## CaNi2SiP (P4/nmm)
DFT-r2SCAN results
colour CIELAB (L*): 76
colour CIELAB (a*): -1
colour CIELAB (b*): 13
colour CIELAB (C*): 13

## MgRhAgIn (F-43m)
DFT-r2SCAN results
colour CIELAB (L*): 75
colour CIELAB (a*): 4
colour CIELAB (b*): 19
colour CIELAB (C*): 19

## Y4Ga12Al intermetallic (Im-3m, No. 229)
DFT-r2SCAN results
colour CIELAB (L*): 88
colour CIELAB (a*): 0.00
colour CIELAB (b*): 3
colour CIELAB (C*): 3

## SrLa2Au6 intermetallic (P6/mmm, No. 191)
DFT-r2SCAN results
colour CIELAB (L*): 76
colour CIELAB (a*): 0.00
colour CIELAB (b*): 12
colour CIELAB (C*): 12

## Hf2Pd3Pt3 intermetallic (Pmmm, No. 47)
DFT-r2SCAN results
colour CIELAB (L*): 82
colour CIELAB (a*): -1
colour CIELAB (b*): -1
colour CIELAB (C*): 1

## hafnium nickel arsenide HfNi4As2 (P42/mnm, No. 136)
DFT-r2SCAN results
colour CIELAB (L*): 73
colour CIELAB (a*): -1
colour CIELAB (b*): 2
colour CIELAB (C*): 2

## LaPd10Pt2 (Fmmm)
DFT-r2SCAN results
colour CIELAB (L*): 81
colour CIELAB (a*): 0.00
colour CIELAB (b*): 1
colour CIELAB (C*): 2

## SrAg3Zn2 intermetallic (Cmcm, No. 63)
DFT-r2SCAN results
colour CIELAB (L*): 88
colour CIELAB (a*): -1
colour CIELAB (b*): 3
colour CIELAB (C*): 3

## Ti2Ta3Mo4 intermetallic (P-3m1, No. 164)
DFT-r2SCAN results
colour CIELAB (L*): 79
colour CIELAB (a*): 1
colour CIELAB (b*): 1
colour CIELAB (C*): 1

## Sc3SiC (Cmcm, No. 63)
DFT-r2SCAN results
colour CIELAB (L*): 72
colour CIELAB (a*): 5
colour CIELAB (b*): 0.00
colour CIELAB (C*): 5

## Ca2Ag4Al3 (Cmce)
DFT-r2SCAN results
colour CIELAB (L*): 88
colour CIELAB (a*): -2
colour CIELAB (b*): 4
colour CIELAB (C*): 4

## BaMgPdAu intermetallic (R3m, No. 160)
DFT-r2SCAN results
colour CIELAB (L*): 79
colour CIELAB (a*): 0.00
colour CIELAB (b*): 10
colour CIELAB (C*): 10

## Ca2MgPtAl3Ge2 (Amm2, No. 38)
DFT-r2SCAN results
colour CIELAB (L*): 78
colour CIELAB (a*): 3
colour CIELAB (b*): 0.00
colour CIELAB (C*): 3

## L11 PdAg
DFT-r2SCAN results
colour CIELAB (L*): 80
colour CIELAB (a*): 2
colour CIELAB (b*): 2
colour CIELAB (C*): 2

## strontium copper silicide SrCu2Si (R-3m, No. 166)
DFT-r2SCAN results
colour CIELAB (L*): 81
colour CIELAB (a*): -5
colour CIELAB (b*): 27
colour CIELAB (C*): 28

## Sc2RuPt (P4/mmm)
DFT-r2SCAN results
colour CIELAB (L*): 72
colour CIELAB (a*): 6
colour CIELAB (b*): 5
colour CIELAB (C*): 8

## lanthanum zinc nitride La6ZnN2 (I4/mmm, No. 139)
r2SCAN+rVV10 results
colour CIELAB (L*): 82
colour CIELAB (a*): 1
colour CIELAB (b*): 10
colour CIELAB (C*): 10

## MgCu5Zn7 (Imm2)
DFT-r2SCAN results
colour CIELAB (L*): 91
colour CIELAB (a*): -1
colour CIELAB (b*): 4
colour CIELAB (C*): 4

## Mg13Ir3 (R-3c)
DFT-r2SCAN results
colour CIELAB (L*): 78
colour CIELAB (a*): -1
colour CIELAB (b*): 0.00
colour CIELAB (C*): 1

## Ti2Mn intermetallic (I4/mmm, No. 139)
DFT-r2SCAN results
colour CIELAB (L*): 79
colour CIELAB (a*): -2
colour CIELAB (b*): -1
colour CIELAB (C*): 2

## La4PdZn3 intermetallic (P4/mmm, No. 123)
DFT-r2SCAN results
colour CIELAB (L*): 81
colour CIELAB (a*): -3
colour CIELAB (b*): 0.00
colour CIELAB (C*): 3

## LaPtSn2 intermetallic (Cmcm, No. 63)
DFT-r2SCAN results
colour CIELAB (L*): 75
colour CIELAB (a*): -2
colour CIELAB (b*): -1
colour CIELAB (C*): 2

## Zr4Sn2CN (P-3m1)
DFT-r2SCAN results
colour CIELAB (L*): 76
colour CIELAB (a*): -3
colour CIELAB (b*): -2
colour CIELAB (C*): 4

## Sm2NiGa9Ge2 (P4/nmm)
DFT-r2SCAN results
colour CIELAB (L*): 83
colour CIELAB (a*): -1
colour CIELAB (b*): 1
colour CIELAB (C*): 2

## YMg6Zn6 intermetallic (Immm, No. 71)
DFT-r2SCAN results
colour CIELAB (L*): 90
colour CIELAB (a*): 0.00
colour CIELAB (b*): 0.00
colour CIELAB (C*): 0.00

## GeTaS3 (Pnma, No. 62)
r2SCAN+rVV10 results
colour CIELAB (L*): 59
colour CIELAB (a*): 0.00
colour CIELAB (b*): 8
colour CIELAB (C*): 8